In2GeS [I-42d] was studied in AMSET without the carriers' screening of phonons (r2SCAN's bands fitted to HSE06's, with spin-orbit coupling), where its electron mobility at n = 10¹⁹ cm⁻³ and 600 K (AMSET) equals 493 cm²/(V s).